Task: estimate the DFT (PBEsol) result for CoCu6Al (space group R-3m, rhombohedral) (remark: another spin order may be lower).
Answer: magnetic moment per formula unit 1.46 μB